Calculated properties

According to r2SCAN meta-GGA, Al₈Fe₄Mo (space group I4/mmm) has a unit cell volume (26 atoms) of 355.7 Å³ and a volume per atom of 13.68 Å³.

According to r2SCAN meta-GGA, Li₂SnO₆H₆ (space group P2₁/c) has a unit cell volume of 253.8 Å³ and a number of atoms in the cell of 30.